First-principles data

[r2SCAN meta-GGA] As2Cs3Er in Ia-3: unit cell volume = 3722 Å³, number of atoms in the cell = 96